crystal, method, long-wave birefringence by independent particles, long-wave refractive index by independent particles, expt.
rock-salt barium oxide, "r2SCAN with independent particles and HSE06's gap, at long wavelengths", 0.000, 1.92, "refractive index 1.98 (rock-salt, at 589 nm)"